Task: estimate the r²SCAN result for VCoNiPt (Pmmm, no. 47).
Answer: G 122 GPa, elastic modulus 307 GPa, Poisson's coefficient ν 0.25, ρ_calc 12.2 g/cm^3, inverse volume compressibility 207 GPa and universal elastic anisotropy (AU) 0.56

Task: estimate the r2SCAN+U result for Ni2Mo3O8 (P63mc).
Answer: hole effective mass mh* in the (001) plane 4.4 m_e and c-axis hole effective mass 2.7 m_e